Computed values

Sr2MnTiO6 [P4/mmm] by r2SCAN+U → isochoric heat capacity (50 K) 28 J/(mol K), isochoric heat capacity (100 K) 84 J/(mol K), isochoric heat capacity (200 K) 161 J/(mol K), isochoric heat capacity (298 K) 198 J/(mol K), isochoric heat capacity (600 K) 234 J/(mol K), isochoric heat capacity (1000 K) 243 J/(mol K)
KO3 [I4/mcm] by r2SCAN → isochoric heat capacity (50 K) 30.8 J/(mol K), isochoric heat capacity (100 K) 56.8 J/(mol K), isochoric heat capacity (200 K) 72.0 J/(mol K), isochoric heat capacity (298 K) 79.6 J/(mol K), isochoric heat capacity (600 K) 91.6 J/(mol K), isochoric heat capacity (1000 K) 96.4 J/(mol K)
BaMg3O14P4 [P21/c] by r2SCAN → isochoric heat capacity (50 K) 44 J/(mol K), isochoric heat capacity (100 K) 132 J/(mol K), isochoric heat capacity (200 K) 271 J/(mol K), isochoric heat capacity (298 K) 354 J/(mol K), isochoric heat capacity (600 K) 473 J/(mol K), isochoric heat capacity (1000 K) 517 J/(mol K)
AuBaNSr [Cmcm] by r2SCAN+rVV10 → isochoric heat capacity (50 K) 46.4 J/(mol K), isochoric heat capacity (100 K) 71.2 J/(mol K), isochoric heat capacity (200 K) 88.8 J/(mol K), isochoric heat capacity (298 K) 94.4 J/(mol K), isochoric heat capacity (600 K) 98.4 J/(mol K), isochoric heat capacity (1000 K) 99.2 J/(mol K)
Ba3BiN [P63/mmc] by r2SCAN+rVV10 → isochoric heat capacity (50 K) 70.0 J/(mol K), isochoric heat capacity (100 K) 97.0 J/(mol K), isochoric heat capacity (200 K) 114.0 J/(mol K), isochoric heat capacity (298 K) 119.5 J/(mol K), isochoric heat capacity (600 K) 123.5 J/(mol K), isochoric heat capacity (1000 K) 124.0 J/(mol K)
CrMn2Se6 [C2/m] by r2SCAN+rVV10 → isochoric heat capacity (50 K) 63.9 J/(mol K), isochoric heat capacity (100 K) 142.2 J/(mol K), isochoric heat capacity (200 K) 197.1 J/(mol K), isochoric heat capacity (298 K) 211.5 J/(mol K), isochoric heat capacity (600 K) 221.4 J/(mol K), isochoric heat capacity (1000 K) 223.2 J/(mol K)
Al2AsBi [I-42d] by r2SCAN+rVV10 → isochoric heat capacity (50 K) 29.6 J/(mol K), isochoric heat capacity (100 K) 54.0 J/(mol K), isochoric heat capacity (200 K) 80.8 J/(mol K), isochoric heat capacity (298 K) 90.4 J/(mol K), isochoric heat capacity (600 K) 97.2 J/(mol K), isochoric heat capacity (1000 K) 98.8 J/(mol K)
cesium magnesium chloride (CsMgCl3) [P63/mmc] by r2SCAN+rVV10 → isochoric heat capacity (50 K) 45.5 J/(mol K), isochoric heat capacity (100 K) 82.5 J/(mol K), isochoric heat capacity (200 K) 109.5 J/(mol K), isochoric heat capacity (298 K) 117.5 J/(mol K), isochoric heat capacity (600 K) 123.0 J/(mol K), isochoric heat capacity (1000 K) 124.0 J/(mol K)
rhombohedral gadolinium oxyfluoride (GdOF) by r2SCAN → isochoric heat capacity (50 K) 10.8 J/(mol K), isochoric heat capacity (100 K) 30.0 J/(mol K), isochoric heat capacity (200 K) 53.4 J/(mol K), isochoric heat capacity (298 K) 63.3 J/(mol K), isochoric heat capacity (600 K) 71.7 J/(mol K), isochoric heat capacity (1000 K) 73.5 J/(mol K)
AuInO2 [R-3m] by r2SCAN → isochoric heat capacity (50 K) 24.8 J/(mol K), isochoric heat capacity (100 K) 42.8 J/(mol K), isochoric heat capacity (200 K) 68.0 J/(mol K), isochoric heat capacity (298 K) 81.6 J/(mol K), isochoric heat capacity (600 K) 94.4 J/(mol K), isochoric heat capacity (1000 K) 97.6 J/(mol K)
CrO8P2Sn [P21/m] by r2SCAN+U → isochoric heat capacity (50 K) 28 J/(mol K), isochoric heat capacity (100 K) 79 J/(mol K), isochoric heat capacity (200 K) 151 J/(mol K), isochoric heat capacity (298 K) 196 J/(mol K), isochoric heat capacity (600 K) 259 J/(mol K), isochoric heat capacity (1000 K) 283 J/(mol K)
CaMn(BO3)2 [R-3] by r2SCAN+U → isochoric heat capacity (50 K) 12 J/(mol K), isochoric heat capacity (100 K) 49 J/(mol K), isochoric heat capacity (200 K) 113 J/(mol K), isochoric heat capacity (298 K) 153 J/(mol K), isochoric heat capacity (600 K) 210 J/(mol K), isochoric heat capacity (1000 K) 233 J/(mol K)
H6MgO16S4 [P21/c] by r2SCAN+rVV10 → isochoric heat capacity (50 K) 78 J/(mol K), isochoric heat capacity (100 K) 157 J/(mol K), isochoric heat capacity (200 K) 267 J/(mol K), isochoric heat capacity (298 K) 351 J/(mol K), isochoric heat capacity (600 K) 505 J/(mol K), isochoric heat capacity (1000 K) 586 J/(mol K)
ordered CuGa0.5Al0.5Te2 [I-42m] by r2SCAN+rVV10 → isochoric heat capacity (50 K) 38.4 J/(mol K), isochoric heat capacity (100 K) 68.8 J/(mol K), isochoric heat capacity (200 K) 89.2 J/(mol K), isochoric heat capacity (298 K) 94.8 J/(mol K), isochoric heat capacity (600 K) 98.4 J/(mol K), isochoric heat capacity (1000 K) 99.2 J/(mol K)
As4O9Y2 [P-1] by r2SCAN → isochoric heat capacity (50 K) 58 J/(mol K), isochoric heat capacity (100 K) 138 J/(mol K), isochoric heat capacity (200 K) 237 J/(mol K), isochoric heat capacity (298 K) 290 J/(mol K), isochoric heat capacity (600 K) 346 J/(mol K), isochoric heat capacity (1000 K) 363 J/(mol K)
MnFe6Ge6 [P6/mmm] by r2SCAN → isochoric heat capacity (50 K) 73 J/(mol K), isochoric heat capacity (100 K) 188 J/(mol K), isochoric heat capacity (200 K) 277 J/(mol K), isochoric heat capacity (298 K) 302 J/(mol K), isochoric heat capacity (600 K) 318 J/(mol K), isochoric heat capacity (1000 K) 322 J/(mol K)
orthorhombic cesium lead bromide (CsPbBr3) by r2SCAN+rVV10 → isochoric heat capacity (50 K) 86.5 J/(mol K), isochoric heat capacity (100 K) 112.5 J/(mol K), isochoric heat capacity (200 K) 121.5 J/(mol K), isochoric heat capacity (298 K) 123.0 J/(mol K), isochoric heat capacity (600 K) 124.5 J/(mol K), isochoric heat capacity (1000 K) 124.5 J/(mol K)
IrO6RuSr [P312] by r2SCAN → isochoric heat capacity (50 K) 32.4 J/(mol K), isochoric heat capacity (100 K) 72.0 J/(mol K), isochoric heat capacity (200 K) 135.0 J/(mol K), isochoric heat capacity (298 K) 171.0 J/(mol K), isochoric heat capacity (600 K) 207.9 J/(mol K), isochoric heat capacity (1000 K) 218.7 J/(mol K)
C4H8BNaO4 [C2/c] by r2SCAN+rVV10 → isochoric heat capacity (50 K) 40 J/(mol K), isochoric heat capacity (100 K) 79 J/(mol K), isochoric heat capacity (200 K) 124 J/(mol K), isochoric heat capacity (298 K) 167 J/(mol K), isochoric heat capacity (600 K) 277 J/(mol K), isochoric heat capacity (1000 K) 351 J/(mol K)
Ag6F8Zn [R-3] by r2SCAN → isochoric heat capacity (50 K) 135 J/(mol K), isochoric heat capacity (100 K) 242 J/(mol K), isochoric heat capacity (200 K) 324 J/(mol K), isochoric heat capacity (298 K) 350 J/(mol K), isochoric heat capacity (600 K) 368 J/(mol K), isochoric heat capacity (1000 K) 372 J/(mol K)
AlLaO6Te [P-31c] by r2SCAN → isochoric heat capacity (50 K) 24.3 J/(mol K), isochoric heat capacity (100 K) 59.4 J/(mol K), isochoric heat capacity (200 K) 121.5 J/(mol K), isochoric heat capacity (298 K) 161.1 J/(mol K), isochoric heat capacity (600 K) 204.3 J/(mol K), isochoric heat capacity (1000 K) 216.9 J/(mol K)
CaFe2Si2 [I4/mmm] by r2SCAN → isochoric heat capacity (50 K) 15.5 J/(mol K), isochoric heat capacity (100 K) 54.5 J/(mol K), isochoric heat capacity (200 K) 96.5 J/(mol K), isochoric heat capacity (298 K) 110.5 J/(mol K), isochoric heat capacity (600 K) 121.0 J/(mol K), isochoric heat capacity (1000 K) 123.5 J/(mol K)
titanium(IV) carbonate (Ti(CO3)2) [P21/c] by r2SCAN → isochoric heat capacity (50 K) 22.5 J/(mol K), isochoric heat capacity (100 K) 55.8 J/(mol K), isochoric heat capacity (200 K) 102.6 J/(mol K), isochoric heat capacity (298 K) 131.4 J/(mol K), isochoric heat capacity (600 K) 181.8 J/(mol K), isochoric heat capacity (1000 K) 205.2 J/(mol K)
BaBi4Mg5 [P-3m1] by r2SCAN+rVV10 → isochoric heat capacity (50 K) 112 J/(mol K), isochoric heat capacity (100 K) 183 J/(mol K), isochoric heat capacity (200 K) 228 J/(mol K), isochoric heat capacity (298 K) 239 J/(mol K), isochoric heat capacity (600 K) 247 J/(mol K), isochoric heat capacity (1000 K) 248 J/(mol K)